Simulation summary

FeAl (Imma) | r²SCAN | E above hull 4 meV atom⁻¹ | cohesive energy of the solid 4.37 eV atom⁻¹ | total density of states (TDOS) at EF 0.41 per eV per atom | Sommerfeld constant without mass enhancement 1.92 mJ/(mol K²) | mass density 5.39 g/cm3 [measured: FeAl (B2, Pm-3m): density = 5.5 g/cm³]
Ca2InGa (P4/mmm) | r²SCAN | E above hull 32 meV atom⁻¹ | cohesive energy of the solid 2.88 eV atom⁻¹ | total density of states (TDOS) at EF 0.41 per eV per atom | Sommerfeld constant without mass enhancement 3.88 mJ/(mol K²) | mass density 4.19 g/cm3
SrLa2CuO5 (#12) | PET-OMat, harmonic, at constant volume, on a structure that the potential relaxed and DFT didn't | lattice specific heat Cv at 298 K (harmonic phonons, ML potential) 195.3 J/(mol K)
ordered BaFeRhAs1.5P0.5 (#5) | PBEsol+DMFT | coefficient of the T-linear term in the electronic heat capacity 8.185 mJ/(mol K²)
Ba2RhAs (P21/m) | r2SCAN+rVV10 | E above hull 67 meV atom⁻¹ | cohesive energy of the solid 4.18 eV atom⁻¹ | total density of states (TDOS) at EF 0.07 per eV per atom | Sommerfeld constant without mass enhancement 0.64 mJ/(mol K²) | mass density 6.35 g/cm3
La8GeSe7 (#225) | r2SCAN+rVV10 | E above hull 1 meV atom⁻¹ | cohesive energy of the solid 5.70 eV atom⁻¹ | total density of states (TDOS) at EF 0.54 per eV per atom | Sommerfeld constant without mass enhancement 20.5 mJ/(mol K²) | mass density 6.33 g/cm3
La2Ru2Al3 (#12) | r²SCAN | E above hull 29 meV atom⁻¹ | cohesive energy of the solid 5.03 eV atom⁻¹ | total density of states (TDOS) at EF 0.55 per eV per atom | Sommerfeld constant without mass enhancement 9.03 mJ/(mol K²) | mass density 6.40 g/cm3
Sc4GaSe2S (P2/m) | r²SCAN | E above hull 50 meV atom⁻¹ | cohesive energy of the solid 4.98 eV atom⁻¹ | total density of states (TDOS) at EF 0.41 per eV per atom | Sommerfeld constant without mass enhancement 7.68 mJ/(mol K²) | mass density 4.57 g/cm3
LiBiSe2 (#227) | r2SCAN+rVV10, quasi-harmonic to first order, at constant pressure, with the electrons' part, if any | r2SCAN isobaric heat capacity at room temperature 101.6 J/(mol K)
BaSrRhO3 (C2/m), (100) surface, 13.0 Å film | PBEsol+DMFT | coefficient of the T-linear term in the electronic heat capacity 9.918 mJ/(mol K²)
CaLaB12 (#123) | r²SCAN | E above hull 1 meV atom⁻¹ | cohesive energy of the solid 6.29 eV atom⁻¹ | total density of states (TDOS) at EF 0.08 per eV per atom | Sommerfeld constant without mass enhancement 2.5 mJ/(mol K²) | mass density 3.60 g/cm3
LiPN2 (I-42d) | r2SCAN, quasi-harmonic to first order, at constant pressure, with the electrons' part, if any | r2SCAN isobaric heat capacity at room temperature 58.0 J/(mol K)